r2SCAN+rVV10 run on Ag2CdGeTe2Se2 (C2) finished: S_vib(50 K) = 83.2 J/(mol K), S_vib(100 K) = 170.4 J/(mol K), S_vib(200 K) = 289.6 J/(mol K), S_vib(298 K) = 364.8 J/(mol K), S_vib(600 K) = 501.6 J/(mol K), S_vib(1000 K) = 603.2 J/(mol K)
r2SCAN run on V3Sb2 (C2/m) finished: S_vib(50 K) = 13.0 J/(mol K), S_vib(100 K) = 48.5 J/(mol K), S_vib(200 K) = 113.0 J/(mol K), S_vib(298 K) = 158.0 J/(mol K), S_vib(600 K) = 242.0 J/(mol K), S_vib(1000 K) = 305.5 J/(mol K)
r2SCAN run on La2Ta2O7F2 (C2/m) finished: S_vib(50 K) = 21 J/(mol K), S_vib(100 K) = 77 J/(mol K), S_vib(200 K) = 195 J/(mol K), S_vib(298 K) = 291 J/(mol K), S_vib(600 K) = 490 J/(mol K), S_vib(1000 K) = 649 J/(mol K)
r2SCAN+rVV10 run on K2ThSeS2 (C2/m) finished: S_vib(50 K) = 29.4 J/(mol K), S_vib(100 K) = 84.0 J/(mol K), S_vib(200 K) = 168.0 J/(mol K), S_vib(298 K) = 223.8 J/(mol K), S_vib(600 K) = 325.8 J/(mol K), S_vib(1000 K) = 401.4 J/(mol K)
r2SCAN run on Ba3Hf2O5S2 (I4/mmm) finished: S_vib(50 K) = 32 J/(mol K), S_vib(100 K) = 107 J/(mol K), S_vib(200 K) = 240 J/(mol K), S_vib(298 K) = 338 J/(mol K), S_vib(600 K) = 533 J/(mol K), S_vib(1000 K) = 682 J/(mol K)
r2SCAN run on Ca2AuAs (Fm-3m) finished: S_vib(50 K) = 31.6 J/(mol K), S_vib(100 K) = 74.8 J/(mol K), S_vib(200 K) = 134.8 J/(mol K), S_vib(298 K) = 172.4 J/(mol K), S_vib(600 K) = 241.2 J/(mol K), S_vib(1000 K) = 292.0 J/(mol K)
r2SCAN run on FeAl6 (Cmcm) finished: S_vib(50 K) = 7.0 J/(mol K), S_vib(100 K) = 35.0 J/(mol K), S_vib(200 K) = 105.7 J/(mol K), S_vib(298 K) = 162.4 J/(mol K), S_vib(600 K) = 275.1 J/(mol K), S_vib(1000 K) = 362.6 J/(mol K)
r2SCAN run on TmCoIn5 (P4/mmm) finished: S_vib(50 K) = 42.0 J/(mol K), S_vib(100 K) = 119.0 J/(mol K), S_vib(200 K) = 224.7 J/(mol K), S_vib(298 K) = 291.2 J/(mol K), S_vib(600 K) = 411.6 J/(mol K), S_vib(1000 K) = 499.8 J/(mol K)
r2SCAN run on Li2ZrN2 (P-3m1) finished: S_vib(50 K) = 2.5 J/(mol K), S_vib(100 K) = 11.5 J/(mol K), S_vib(200 K) = 40.5 J/(mol K), S_vib(298 K) = 71.0 J/(mol K), S_vib(600 K) = 143.0 J/(mol K), S_vib(1000 K) = 203.5 J/(mol K)
r2SCAN run on GdYV2O8 (I-4m2) finished: S_vib(50 K) = 14 J/(mol K), S_vib(100 K) = 59 J/(mol K), S_vib(200 K) = 157 J/(mol K), S_vib(298 K) = 239 J/(mol K), S_vib(600 K) = 413 J/(mol K), S_vib(1000 K) = 557 J/(mol K)
r2SCAN run on ZnTe6O13 (R-3) finished: S_vib(50 K) = 48 J/(mol K), S_vib(100 K) = 144 J/(mol K), S_vib(200 K) = 324 J/(mol K), S_vib(298 K) = 470 J/(mol K), S_vib(600 K) = 774 J/(mol K), S_vib(1000 K) = 1018 J/(mol K)
r2SCAN run on TiCu2 (Cmcm) finished: S_vib(50 K) = 6.0 J/(mol K), S_vib(100 K) = 26.1 J/(mol K), S_vib(200 K) = 64.5 J/(mol K), S_vib(298 K) = 91.5 J/(mol K), S_vib(600 K) = 141.9 J/(mol K), S_vib(1000 K) = 179.7 J/(mol K)